We ran r2SCAN+rVV10 on 1L-BN/1L-CdPSe₃ and found that its interlayer adhesion energy is 14.5 meV/Å^2, its separation between the two sheets is 3.52 Å and its interfacial dipole is -0.133 eV.
We ran r2SCAN+rVV10 on 1L-LaOBr/1L-BiTeCl and found that its interlayer adhesion energy is 9.07 meV/Å^2 and its separation between the two sheets is 3.34 Å.
When 1L-ZrS₂/1L-Mo₀.₅W₀.₅Se₂ is calculated with r2SCAN+rVV10, the interlayer adhesion energy is 15.7 meV/Å^2, the separation between the two sheets is 3.41 Å and the interfacial dipole is 0.114 eV.
We ran r2SCAN+rVV10 on ZrSe2 on PtSeTe (remark: unreliable, as it has next to no gap) and found that its interlayer adhesion energy is 14.76 meV/Å^2, its separation between the two sheets is 3.572 Å and its interfacial dipole is 0.258 eV.